Formula, Symmetry, Theory, Result
rhombohedral Ba2SbI, "R-3m, #166", r2SCAN+rVV10, volume 45 Å³ per atom
trigonal TlMnInBr6 (thallium manganese indium bromide), "P-31c, #163", r2SCAN+U+rVV10, mean electron effective mass 0.94 electron masses